When Y6GeAs2Te3 [C2/m] is calculated with r²SCAN+rVV10, the interband part of Im ε(ω) at a photon energy of 0.5 eV is 0.53, the interband part of Im ε(ω) at a photon energy of 0.75 eV is 0.32, the interband part of Im ε(ω) at a photon energy of 1 eV is 0.43, the interband part of Im ε(ω) at a photon energy of 1.25 eV is 2.1, the interband part of Im ε(ω) at a photon energy of 1.5 eV is 2.5 and the interband part of Im ε(ω) at a photon energy of 2 eV is 7.6.